When K2UPuS4 [#10] is calculated with r2SCAN+rVV10, the energy of formation is -1.88 eV per atom.
When Sc6Co5Ru [#71] is calculated with r2SCAN meta-GGA, the energy of formation is -0.34 eV per atom.
We ran SevenNet-l3i5 (machine-learned potential) on ScCuIn [P63/mmc] and found that its energy of formation is -0.34 eV per atom.
We ran r2SCAN+rVV10 on Mo3Te3Br [#148] and found that its energy of formation is -0.38 eV per atom.
We ran r2SCAN meta-GGA on GaHfN [#156] and found that its energy of formation is -1.04 eV per atom.
We ran rev-vdW-DF2 on Sn6Se2Te3S [#5] and found that its energy of formation is -0.41 eV per atom.
When RhTa5O10F8 [#2] is calculated with r2SCAN+rVV10, the energy of formation is -3.01 eV per atom.
We ran DFT-LDA on Sr2OPo [#129] and found that its energy of formation is -2.47 eV per atom.